Simulation summary

HSE06 hybrid DFT run on La2ScRhO6 (P21/c) finished: electronic dielectric constant = 4.96, refraction index = 2.23, birefringence = 0.018, sub-bandgap reflectance = 0.145, high-frequency polarizability α∞ = 17.4 Å³ per formula unit
r2SCAN meta-GGA run on cubic AlRuFeSi (No. 216) finished: NN Fe–Al separation = 2.48 Å, NN Fe–Si separation = 2.48 Å, NN Ru–Al separation = 2.48 Å
r2SCAN meta-GGA run on rhombohedral Pd3MgCa2 (No. 166) finished: EFG asymmetry (Pd) = 0.90, Pd quadrupolar coupling constant CQ (absolute value) = 190 MHz, highest-frequency Pd NQR line = 51.1 MHz
r2SCAN with HSE06 band edges run on cubic ordered ZnTe0.125Se0.875 (No. 216), antisite Se on the Zn sublattice, 16e site (0.13, 0.13, 0.13) finished: (−/2−) charge transition level above the VBM = 1.73 eV, (−/2−) charge transition level below the CBM = 0.39 eV
r2SCAN+rVV10 run on SrBr2 (Pnma) (remark: without LO-TO splitting) finished: highest-frequency Γ mode without LO–TO splitting = 159 1/cm
HSE06 with spin–orbit coupling run on CdSe0.8125S0.1875/Cd0.875Mg0.125S0.4375Se0.5625 heterostructure, pseudomorphic on ZnTe(001) finished: barrier height for electrons going from CdSe0.8125S0.1875 to Cd0.875Mg0.125S0.4375Se0.5625 = 0.175 eV, barrier height for holes going from CdSe0.8125S0.1875 to Cd0.875Mg0.125S0.4375Se0.5625 = 0.143 eV, theoretical Eg(CdS0.1875Se0.8125) = 1.474 eV, theoretical Eg(Cd0.875Mg0.125S0.4375Se0.5625) = 1.792 eV
r2SCAN meta-GGA run on cubic SnNi4U (No. 216) finished: G-modulus = 48.4 GPa, elastic modulus (E) = 132 GPa, Poisson's ratio σ = 0.36, theoretical density = 11.4 g/cm³, bulk modulus of elasticity = 159 GPa, universal anisotropy = 0.20
r2SCAN+U+rVV10 run on triclinic MnSb2F12 (No. 2) finished: elastic constant C45 = -2.9 GPa, elastic constant C46 = -4.4 GPa, elastic constant C56 = 3.4 GPa
r2SCAN+rVV10 run on monoclinic C9H6BrClO (No. 14) finished: volume = 12 Å³ per atom
r2SCAN meta-GGA run on monoclinic NpRh2Li3Se6 (No. 12) finished: distance to the convex hull = 41 meV per atom, cohesive energy of the solid = 4.05 eV atom⁻¹, theoretical density = 6.57 g/cm³, ΔHf (incl. SOC) = -1.110 eV atom⁻¹
r2SCAN meta-GGA run on tetragonal Cu2Pt3Rh (No. 123) finished: lightness (L*) = 86, redness (a*) = 1, CIELAB b* (+ yellow, − blue) = 3, chroma (C*ab) = 4
r2SCAN+rVV10 run on orthorhombic Bi3PtBa (No. 31) finished: reflectivity at 450 nm = 51 %, reflectivity at 550 nm = 51 %, reflectivity at 633 nm = 51 %, reflectivity at 650 nm = 51 %
r2SCAN meta-GGA run on orthorhombic Ru10Nb3Sc3B4 (No. 38) finished: worst-axis ρ0λ = 24.1 ×10⁻¹⁶ Ω m²
DFT-LDA run on hexagonal InCaGe (No. 194), Ta-for-Ca substitution (next to 6 Ge), dopant: Ta, 25% (remark: doubtful: it relaxed to a cell whose proportions differ from the given one's by over 8%) finished: electronic density of states near the Fermi level (within about 0.4 eV) = 0.499 states/eV per atom
r2SCAN+rVV10 run on triclinic C24H16Cl4Cu2FeN8 (No. 2) finished: average volume of copper atoms by Bader partitioning = 14.7 Å3, average volume of iron atoms by Bader partitioning = 7.6 Å3, average volume of carbon atoms by Bader partitioning = 10.8 Å3, average volume of nitrogen atoms by Bader partitioning = 14.6 Å3, average volume of hydrogen atoms by Bader partitioning = 5.8 Å3, average volume of chlorine atoms by Bader partitioning = 28.6 Å3
r2SCAN+D3(BJ) run on triclinic C10H4Cl5NO2S (No. 2), -3% [001] uniaxial strain finished: average electron effective mass = 3.96 mₑ
r2SCAN meta-GGA run on Ce2O(AsO4)2 (Cmce) finished: electron effective mass along c = 24 mₑ, electron effective mass along the a axis = 32 mₑ
MACE-MPA-0 (machine-learned potential) run on orthorhombic AgRu2W (No. 40) finished: lowest q = 0 optical phonon frequency ν_opt (minus sign if imaginary) = 37.66 1/cm
HSE06 with spin–orbit coupling run on Sr4MgRe2O12 (R-3m), electrons finished: Seebeck coefficient α for a doping density of 1e+18/cm³ at 900 K = -805 uV/K, Seebeck coefficient α for a doping density of 1e+19/cm³ at 900 K = -606 uV/K, Seebeck coefficient α for a doping density of 1e+20/cm³ at 900 K = -408 uV/K, Seebeck coefficient α for a doping density of 1e+21/cm³ at 900 K = -209 uV/K
r2SCAN meta-GGA run on rhombohedral WSr3O6 (No. 148), T = 300 K finished: heat-carrier mean free path (median) = 67 nm, median group speed of heat-conducting phonon modes = 2.5 km/s, median phonon scattering time for heat-carrying modes = 23 ps
revTPSS run on rhombohedral ordered Ga0.5Al0.5P (No. 160), cell parameters taken from GaAlAs2 finished: average electron effective mass = 0.11 mₑ
r2SCAN meta-GGA run on orthorhombic Mn5Ge (No. 65) finished: principal EFG component Vzz at the Ge site = 2.23 ×10²¹ V/m², EFG asymmetry (Ge) = 0.38, Ge quadrupolar coupling constant CQ (absolute value) = 10.6 MHz, highest-frequency Ge NQR line = 1.74 MHz
PBEsol+DMFT run on tetragonal GaFeHf4 (No. 124) finished: largest long-lived d-shell local moment in the paramagnetic state = 0.150 Bohr magnetons, largest instantaneous d-shell moment m_inst = 1.718 Bohr magnetons, m*/m_band = 1.048
r2SCAN meta-GGA run on monoclinic Cu5Te6 (No. 12) finished: density of states at the Fermi level with spin-orbit coupling = 0.50 per eV per atom